First-principles data

compound & space group & method & conventional cell volume (Z = 1) [Å³] \\
\hline
La4Se3SCl4 & Pm & PET-OMat-S (machine-learned potential) & 301.8 \\